Computed values

Ba₂SrLaO₄ in No. 10 / r2SCAN / unscreened plasma energy of free electrons: 3.61 eV / least unscreened plasma energy over polarisations: 3.21 eV / lowest plasmon: 1.92 eV / interband onset: 4.90 eV / width of clear window above plasmon: 2.98 eV / sunlight absorbed by an opaque piece: 59 %
KAg₂SbSe₃S in No. 8 / PBEsol (remark: doubtful) / mean electronic relative permittivity: 9.793 / long-wavelength refractive index (mean over directions): 3.129
tetragonal scheelite BiVO4 in I41/a, Ag substituting for V, 1 in 4 / r2SCAN / net spin moment of the cell: 0.023 μB / largest spin moment on one atom: 0.006 μB
TaNi2Rh in Amm2 / r2SCAN, from the optical spectrum / plasma energy of the free electrons: 2.08 eV
C₈H₆N₆NiZn in No. 15 / r2SCAN+rVV10 / mean Bader basin volume (Zn): 10.7 Å³ / mean Bader basin volume (Ni): 11.1 Å³ / mean Bader basin volume (C): 10.7 Å³ / mean Bader basin volume (N): 21.0 Å³ / mean Bader basin volume (H): 6.9 Å³
AgScP₂S₆ in No. 163, As substitutional on S, growth conditions giving the lowest defect formation energy / r2SCAN+rVV10 with HSE06 band edges / formation energy with Fermi level in mid gap: 1.36 eV
Fe₆Sn₃SiGe₂ in No. 71 / PBEsol / volume: 13.0 Å³ per atom
Cd2P3Cl in C2/c, holes / r2SCAN+SOC / Seebeck coefficient at 300 K (doping 1e+18 per cm³): 478 μV/K / Seebeck coefficient at 300 K (doping 1e+19 per cm³): 284 μV/K / Seebeck coefficient at 300 K (doping 1e+20 per cm³): 119 μV/K / Seebeck coefficient at 300 K (doping 1e+21 per cm³): 48 μV/K
Fr₂LaAgBr₆ in No. 225 / r2SCAN+rVV10 / band centre from the valence band top (filled shells, Br 4p): -1.87 eV
Y₄Ni₂GaGe₄ in No. 12 / r2SCAN / shear modulus: 59.7 GPa / Young's modulus: 148 GPa / Poisson ratio: 0.24 / density: 6.50 g/cm³ / hydrostatic bulk modulus: 95.3 GPa / universal anisotropy index: 0.32
Y₃CoAl₃Si₂ in No. 189 / r2SCAN / field gradient Vzz (Al): -2.41 ×10²¹ V/m² / field gradient's asymmetry (Al): 0.17 / quadrupole coupling size (Al): 8.53 MHz / highest NQR line (Al): 2.54 MHz / field gradient Vzz (Si): -3.52 ×10²¹ V/m² / field gradient's asymmetry (Si): 0.00
Ba₂CuMn(P₂O₇)₂ in No. 1 / r2SCAN+U / Neel temperature: 11 K / mean field temperature: 54 K / Curie Weiss temperature: -17 K / magnon bandwidth: 32 meV / fastest magnon speed: 2.7 km/s / slowest magnon speed: 0.17 km/s